First-principles data

| Compound | Space group | Method | Result |
|---|---|---|---|
| La2NiTe | R-3m | r2SCAN+rVV10 | energy above hull 105 meV/atom; cohesive energy 4.91 eV/atom; states at Fermi level 0.38 per eV per atom; unenhanced Sommerfeld coefficient 3.52 mJ/(mol K²); density 6.55 g/cm³; formation energy with spin-orbit coupling -0.941 eV/atom |
| ScPtGa | P-62m | r2SCAN | energy above hull 0.0 meV/atom; cohesive energy 5.33 eV/atom; states at Fermi level 0.69 per eV per atom; unenhanced Sommerfeld coefficient 4.86 mJ/(mol K²); density 9.94 g/cm³; formation energy with spin-orbit coupling -1.142 eV/atom |
| YMg3Pt | P21/m, No. 11 | r2SCAN | energy above hull 41 meV/atom; cohesive energy 3.56 eV/atom; states at Fermi level 0.49 per eV per atom; unenhanced Sommerfeld coefficient 5.75 mJ/(mol K²); density 5.34 g/cm³; formation energy with spin-orbit coupling -0.562 eV/atom |
| Zr2Ni4AlSb | P-3m1, No. 164 | r2SCAN | energy above hull 25 meV/atom; cohesive energy 5.13 eV/atom; states at Fermi level 0.55 per eV per atom; unenhanced Sommerfeld coefficient 10.40 mJ/(mol K²); density 7.74 g/cm³; formation energy with spin-orbit coupling -0.616 eV/atom |
| HfCo4Pd | F-43m | r2SCAN | energy above hull 70 meV/atom; cohesive energy 5.13 eV/atom; states at Fermi level 1.07 per eV per atom; unenhanced Sommerfeld coefficient 15.18 mJ/(mol K²); density 11.12 g/cm³; formation energy with spin-orbit coupling -0.241 eV/atom |
| Sr5Au4Sn | P4/mmm, No. 123 | r2SCAN | energy above hull 65 meV/atom; cohesive energy 3.34 eV/atom; states at Fermi level 0.60 per eV per atom; unenhanced Sommerfeld coefficient 14.1 mJ/(mol K²); density 7.80 g/cm³; formation energy with spin-orbit coupling -0.745 eV/atom |
| Ba2Ag5GaAl4 | Amm2, No. 38 | r2SCAN | energy above hull 0.0 meV/atom; cohesive energy 3.29 eV/atom; states at Fermi level 0.34 per eV per atom; unenhanced Sommerfeld coefficient 9.6 mJ/(mol K²); density 6.21 g/cm³ |
| HoGa | Cmcm, No. 63 | r2SCAN | energy above hull 0.0 meV/atom; states at Fermi level 0.54 per eV per atom; unenhanced Sommerfeld coefficient 2.56 mJ/(mol K²); density 8.38 g/cm³; net moment without 4f moments 0.23 μB per formula unit |
| BiHgN | P-1, No. 2 | r2SCAN+rVV10 | energy above hull 128 meV/atom; cohesive energy 2.58 eV/atom; states at Fermi level 0.17 per eV per atom; unenhanced Sommerfeld coefficient 1.23 mJ/(mol K²); density 7.79 g/cm³; formation energy with spin-orbit coupling 0.120 eV/atom |
| HgIn2Bi | Fm-3m, No. 225 | r2SCAN+rVV10 | energy above hull 33 meV/atom; cohesive energy 2.15 eV/atom; states at Fermi level 0.30 per eV per atom; unenhanced Sommerfeld coefficient 2.84 mJ/(mol K²); density 9.60 g/cm³; formation energy with spin-orbit coupling 0.005 eV/atom |
| Ba5Ag2In | I4/mcm, No. 140 | r2SCAN | energy above hull 10 meV/atom; cohesive energy 2.59 eV/atom; states at Fermi level 0.80 per eV per atom; unenhanced Sommerfeld coefficient 15.12 mJ/(mol K²); density 5.01 g/cm³ |
| Ba2Au3AlGe4 | P-4m2, No. 115 | r2SCAN | energy above hull 56 meV/atom; cohesive energy 3.87 eV/atom; states at Fermi level 0.35 per eV per atom; unenhanced Sommerfeld coefficient 8.1 mJ/(mol K²); density 8.71 g/cm³; formation energy with spin-orbit coupling -0.537 eV/atom |
| Tl2CuSnCl6 | Fm-3m, No. 225 | r2SCAN+rVV10 | energy above hull 65 meV/atom; cohesive energy 3.13 eV/atom; states at Fermi level 0.12 per eV per atom; unenhanced Sommerfeld coefficient 2.8 mJ/(mol K²); density 5.22 g/cm³; formation energy with spin-orbit coupling -1.071 eV/atom |
| Ni15Zn4Ge | P4/mmm, No. 123 | r2SCAN | energy above hull 19 meV/atom; cohesive energy 4.11 eV/atom; states at Fermi level 0.63 per eV per atom; unenhanced Sommerfeld coefficient 29.6 mJ/(mol K²); density 9.14 g/cm³ |
| MnPdCu14 | Amm2, No. 38 | r2SCAN | energy above hull 46 meV/atom; cohesive energy 3.89 eV/atom; states at Fermi level 0.28 per eV per atom; unenhanced Sommerfeld coefficient 10.6 mJ/(mol K²); density 9.15 g/cm³ |
| Ba3In2OsO9 | Immm, No. 71 | r2SCAN | energy above hull 0.0 meV/atom; cohesive energy 5.21 eV/atom; states at Fermi level 0.34 per eV per atom; unenhanced Sommerfeld coefficient 12.0 mJ/(mol K²); density 7.51 g/cm³; formation energy with spin-orbit coupling -2.237 eV/atom |